HSE predicts that the H_{i} defect in InP has a (−/+) defect level above the top of the valence band of 1.33 eV and a (−/+) defect level below the bottom of the conduction band of 0.03 eV.
r2SCAN+rVV10 shifted to the HSE06 gap predicts that Lu2CI2 [R-3m, no. 166] has a refractive index n (λ → ∞) of 2.79, an ε∞ of 7.78, a 589 nm refractive index of 3.01, a Δn(λ → ∞) of 0.267, a double refraction for 589 nm light of 0.153 and a direct absorption onset at α = 1 μm⁻¹ of 1.75 eV.
r²SCAN gives Ti3O2 [R-3c, no. 167] a plasma frequency of 1.8 eV, an RMS Fermi speed of 0.24 ×10⁶ m/s, a spin-summed Fermi-level DOS of 0.24 per eV per atom, an electron–phonon mass-enhancement parameter λ of 0.22, an electron–phonon transport coupling constant λtr of 0.23 and an energy below which phonons contribute 50% of the transport coupling constant λtr of 26 meV.
r2SCAN+rVV10 gives alpha-MnTe a B0 of 56 GPa. In experiments on MnTe (P63/mmc), the bulk modulus is 54 GPa.
r2SCAN+rVV10 gives C6H7N5O4S [P-1, no. 2] a formation energy from the elements of -0.34 eV/atom.
r²SCAN predicts that VIrGe [F-43m] has an average volume per atom of 16.3 Å3/atom.
the study of a defect (r2SCAN, along one configuration coordinate) predicts that the Ta_{Cu} defect in Cu2ZnSiSe2S2 [C2, no. 5] has a full width at half-maximum (FWHM) of the defect-related PL band at 300 K of 0.33 eV and a defect Huang-Rhys factor S of 17.7.
r²SCAN gives the Ni_{Ir} defect (site 2 of 3) in CrIr5 [P4/mmm, no. 123] (on 1 of 45 sublattice sites) an electronic density of states near the Fermi level (within about 0.4 eV) of 0.905 states/eV per atom.
r2SCAN+rVV10 with HSE06 band edges predicts that Fm-3m MgO(100) on P-3m1 Hf2N2S(0001) has a ΔEv (MgO relative to Hf2N2S) of -2.19 eV and a ΔEc (MgO relative to Hf2N2S) of 2.75 eV.
r2SCAN-L gives CrMnCoSi [F-43m, no. 216] (remark: doubtful) an electronic density of states near the Fermi level (within about 0.2 eV) of 0.285 states/eV per atom, an average Fermi velocity of 1.489 10⁵ m/s, a DOS spin polarization near EF of 97.08 % and a highest spin magnetic moment among all atomic sites of 2.855 μB.
r2SCAN+rVV10 predicts that C10H24CuN4O14 [P-1, no. 2] has a formation energy from the elements of -0.73 eV/atom.
GGA-PBEsol predicts that Sn3Se4 [C2/m, no. 12] has an average volume per atom of 27.3 Å3/atom.
r2SCAN+rVV10 predicts that C15H15BrN4 [P2_1/m, no. 11] has a C 2p PDOS per atom integrated over occupied states of 2.8, a centre of gravity of the occupied C 2p states with respect to the top of the valence band of -5.09 eV, a H 1s PDOS per atom integrated over occupied states of 0.7, a centre of gravity of the occupied H 1s states with respect to the top of the valence band of -5.72 eV, a N 2p PDOS per atom integrated over occupied states of 3.3 and a centre of gravity of the occupied N 2p states with respect to the top of the valence band of -5.11 eV.
r2SCAN shifted to the HSE06 gap predicts that Tl3TbAs2O6 [P-3m1] (remark: 4f levels left out) has a direct absorption onset at α = 1 μm⁻¹ of 3.60 eV, a calculated offset of the absorption onset above the band gap of 0.10 eV, a direct absorption onset at α = 10 μm⁻¹ of 4.01 eV, an α_direct at λ = 589 nm of 0.00 per μm and a photovoltaic efficiency limit of a 0.5 μm film from direct optical transitions of 0.9 %.
GGA-PBEsol gives TiV2SiC4 [P3m1, no. 156] (in the unit cell of TiMo2SiC4) a lowest optical phonon frequency at Γ (imaginary shown as negative) of 124.9 cm^-1.
r2SCAN+rVV10 predicts that amorphous Ge42As24Se34 (remark: a learned potential made the glass; this method failed its lab check; its conductivities tend to be low) has a κAF at 300 K of 0.211 W m⁻¹ K⁻¹ and a thermal diffusivity at 300 K of 0.138 mm²/s.
r²SCAN gives La2TiPt4Si3 [P-4m2, no. 115] a ρλ along the worst axis of 43.5 ×10⁻¹⁶ Ω m².
r²SCAN gives RuO2 [P4_2/mnm, no. 136] (+2.25% shear, axes [100] and [001]) a reflectivity at 589 nm of 60.22 %, a 589 nm refractive index of 0.512, an extinction coefficient at 589 nm of 1.692, a 193 nm refractive index of 2.011 and an extinction coefficient at 193 nm of 1.023.
r²SCAN gives the (10-11) surface of Y2O2(CN2) [P63/mmc] (ending in O over N, from the bulk band edges) a surface EA of 2.26 eV.
r2SCAN+SOC gives Mg4In4Sn [I4/mmm, no. 139] a formation energy from the elements of -0.07 eV/atom.
r2SCAN+rVV10 predicts that Cs2B12Br12 [R-3, no. 148] has a shear modulus of 4.2 GPa, an E of 11.1 GPa, a ν of 0.32, a theoretical density of 3.47 g cm⁻³, a bulk modulus under hydrostatic loading of 10.4 GPa and an AU of 0.80.
PBEsol+DMFT predicts that LaRu2GeP [I4mm, no. 107] has a largest screened d-shell local moment in the paramagnetic phase of 0.020 μB, a maximum instantaneous local moment of a d shell of 1.455 μB and a ratio of the quasiparticle effective mass to the band mass of 1.073.
r2SCAN+rVV10 predicts that CsGaAsH [P3m1] has an energy above the convex hull of 0.0 meV atom⁻¹, an E_coh per atom of 2.79 eV/atom and a theoretical density of 4.81 g cm⁻³.
r²SCAN predicts that K3PmTm2O6 [C2/m, no. 12] (remark: 4f levels left out) has an energy above the convex hull of 9 meV atom⁻¹ and a theoretical density of 6.02 g cm⁻³.
r²SCAN predicts that YCoRu2C [P4/mmm] has a 400–700 nm absorption cross section per volume of a sphere in water in the small-particle limit of 11 μm²/μm³ and a 700–1350 nm absorption cross section per volume of a sphere in water in the small-particle limit of 4.8 μm²/μm³.
r2SCAN with HSE06 band edges predicts that F on Se's site in Cu2HgSiSe4 [Pmn21] (site 4b at 0.23 0.16 0.36, in the growth that favours it most) has a formation energy (charge +1, Fermi level at VBM) of 0.56 eV, a formation energy (charge 0, Fermi level at VBM) of 1.60 eV and a formation energy (charge -1, Fermi level at VBM) of 2.76 eV.
HSE gives L12 Ni3Ge [Pm-3m] (+1.6% uniaxial strain along [111], other dimensions held) (remark: without LO-TO splitting) a highest-frequency Γ mode without LO–TO splitting of 294 cm^-1.
HSE predicts that the In_{Sn} defect (next to 1 Ge, 1 Si and 2 Sn) in ordered Sn0.375Ge0.375Si0.25 [Pm, no. 6] (on 1 of 12 sublattice sites) (remark: doubtful: it includes the strain energy of another functional's geometry) has an energy of substitution of 0.16 eV.
r²SCAN gives LiBaInF6 [P-31c, no. 163] a principal EFG component Vzz at the Li site of -0.051 ×10²¹ V/m², a quadrupole asymmetry parameter for lithium of 0.00, a magnitude of CQ(Li) of 0.049 MHz, a Li NQR frequency ν_NQR (highest line) of 0.024 MHz, a principal EFG component Vzz at the Ba site of -6.84 ×10²¹ V/m² and a quadrupole asymmetry parameter for barium of 0.00.
GGA-PBEsol predicts that Cr3Bi2 [R-3m] has an elastic constant C33 of 167.4 GPa, an elastic constant C44 of 49.01 GPa, a ν (Hill average) of 0.302, a longitudinal acoustic velocity (polycrystalline average) of 3.555 km/s, a speed of sound (shear waves, polycrystal) of 1.894 km/s and a θD from elastic constants of 240.9 K.
DFT-LDA predicts that CsTl2InCl6 [R3, no. 146] has a lowest optical phonon frequency at Γ (imaginary shown as negative) of 32.18 cm^-1.
r²SCAN predicts that the neutral Zn_{Pt} defect in Y2PtZn5 [P2_1/m, no. 11] (cell size N_atoms = 32) has an electronic density of states near the Fermi level (within about 0.4 eV) of 0.474 states/eV per atom.